DFT results

Ge1 Sc1 Zn1 (#194); DFT (r2SCAN); λe-ph: 0.17; percentage of the electron-phonon coupling constant λ from the three lowest branches: 12 %; Tc: 0.00 K; superconducting Tc from anisotropic theory: 0.00 K; renormalized Sommerfeld coefficient γ0(1 + λep): 1.4 mJ/(K² mol of formula units); spin-summed density of states at the Fermi energy: 0.17 per eV per atom
γ-barium pentafluoroaluminate (#4); DFT (r2SCAN); centre of the most intense infrared absorption band: 677 cm-1; IIR of the strongest band: 247 km/mol; IR intensity summed over all modes: 2008 km/mol; frequency of the highest polar LO mode: 743 cm-1
Ge1 O8 Si3 (#154); DFT (r2SCAN); E_form: -2.70 eV/atom
Lu5 N6 Sc1 (#12); SevenNet-l3i5 (machine-learned potential); atomic volume: 13.1 Å³/atom
Fm-3m NdTe(100) on P63/mmc Mg(10-10); r2SCAN+rVV10; work of interfacial separation: 0.801 J/m2; shortest interatomic distance across the interface: 3.22 Å; ΔΦ (NdTe relative to Mg): -0.484 eV
CuFe2S4 (R3m); DFT (r2SCAN); bulk modulus divided by modulus of rigidity: 2.01; speed of sound (longitudinal): 6.20 km s⁻¹; shear sound velocity: 3.39 km s⁻¹; Debye-averaged speed of sound: 3.78 km s⁻¹; TD: 451 K; minimum lattice thermal conductivity: 1.2 W/(m K)
La1 P1 Sb1 Y1 (#160); DFT (r2SCAN); atomic volume: 28.7 Å³/atom
Cu3 Nb1 S2 Se2 (#35); DFT (r2SCAN); centre of the most intense infrared absorption band: 423 cm-1; IIR of the strongest band: 172 km/mol; IR intensity summed over all modes: 388 km/mol; frequency of the highest polar LO mode: 432 cm-1
Ag1 Bi1 Ca1 Te3 (#160); r2SCAN+rVV10; magnetic moment: 0.00 μ_B/atom
C1 F2 Sc2 (#164), 300 K; r2SCAN+rVV10; median group speed of heat-carrying modes in the direction of poorest heat conduction: 2.4 km s⁻¹; median relaxation time τ of the heat carriers in the most thermally resistive direction: 2.4 ps
alpha-CoV2O6 (C2/m); r2SCAN+U; relative gain in the moments on expanding the lattice by 1% in volume: 0.02 %
Al1 B2 Lu3 O12 Te1 (#146); hybrid DFT (HSE06); atomic volume: 11.4 Å³/atom
non-crystalline Sb₀.₄Se₀.₃₈S₀.₂₂; r2SCAN+rVV10 (remark: a learned potential made the glass); density: 4.76 g/cm^3
Ni2 Y4 Zn3 (#10); DFT (r2SCAN); R(450 nm): 51 %; R(550 nm): 53 %; R(633 nm): 54 %; R(650 nm): 55 %
Pd5 V1 Zn4 (#123); DFT (r2SCAN); worst-axis ρ0λ: 23.6 ×10⁻¹⁶ Ω m²
Rb3Y2TiTe6 (C2/m); r2SCAN+rVV10; on-site magnetic moment m_Ti: 0.96 Bohr magnetons